Q: What does r2SCAN+rVV10 give for LiPaAt6 (space group C2)?
A: The nearest neighbours (Li–At) is 2.91 Å and the nearest neighbours (Pa–At) is 3.01 Å.

Q: What does DFT (r2SCAN) give for Nd2BiO2 (space group I4/mmm)?
A: The reflectance (450 nm) is 18 %, the reflectance (550 nm) is 9 %, the reflectance (633 nm) is 57 % and the reflectance (650 nm) is 60 %.

Q: What does DFT (r2SCAN) give for Zr4NiRu3 (space group Pmmm)?
A: The elastic constant (C11) is 306 GPa, the elastic constant (C12) is 115 GPa, the elastic constant (C13) is 111 GPa, the elastic constant (C22) is 275 GPa, the elastic constant (C23) is 139 GPa and the elastic constant (C33) is 276 GPa.

Task: estimate the DFT (PBEsol) result for Fe5Co6Ga (space group Cmmm).
Answer: longitudinal speed of sound in a polycrystal 6.284 km/s, transverse speed of sound in a polycrystal 3.382 km/s and elastic Debye temperature 504.2 K

Q: What does r2SCAN+rVV10 give for Y2Cr2S5 (space group Pca21)?
A: The formation energy is -1.72 eV per atom.

Q: What does r2SCAN+U give for ordered Sr0.5Ca0.5CuF4 (space group I-4)?
A: The field gradient Vzz (Sr) is 1.10 ×10²¹ V/m², the field gradient's asymmetry (Sr) is 0.00, the quadrupole coupling size (Sr) is 8.11 MHz, the highest NQR line (Sr) is 1.35 MHz, the field gradient Vzz (Ca) is 0.36 ×10²¹ V/m² and the field gradient's asymmetry (Ca) is 0.00.

Task: estimate the DFT (r2SCAN) result for CoPd4Pt5 (space group P4/mmm).
Answer: electrons per atom (filled shells, Co 3d) 7.6, band centre from the Fermi level (filled shells, Co 3d) -2.87 eV, electrons per atom (filled shells, Pd 4d) 9.2, band centre from the Fermi level (filled shells, Pd 4d) -2.78 eV, electrons per atom (filled shells, Pt 5d) 9.0 and band centre from the Fermi level (filled shells, Pt 5d) -3.25 eV

Q: What does r2SCAN+rVV10 with HSE06 band edges give for orthorhombic BaZnF4(010)/tetragonal CuInSe2(110)?
A: The valence offset (film less substrate) is -4.39 eV and the conduction offset (film less substrate) is 2.04 eV.

Task: estimate the HSE06 + SOC result for In0.1875Al0.8125As0.75P0.25/Al0.0625Ga0.9375As0.4375P0.5625 on GaAs(001).
Answer: electron barrier from the first layer into the second 0.104 eV, hole barrier from the first layer into the second -0.328 eV, calculated first layer's gap 1.95 eV and calculated second layer's gap 1.73 eV

Q: What does DFT (r2SCAN) give for BaPtAl3 (space group I4mm)?
A: The mean Bader basin volume (Ba) is 25.0 Å³, the mean Bader basin volume (Pt) is 36.6 Å³ and the mean Bader basin volume (Al) is 16.5 Å³.

Q: What does DFT (r2SCAN) give for Cr3Ni (space group Cmmm)?
A: The colour CIELAB (L*) is 79, the colour CIELAB (a*) is 1, the colour CIELAB (b*) is -1 and the colour CIELAB (C*) is 1.

Task: estimate the r2SCAN+rVV10 with HSE06 band edges result for trigonal La2O3(0001)/tetragonal BaS3(101).
Answer: valence offset (film less substrate) -0.762 eV and conduction offset (film less substrate) 2.06 eV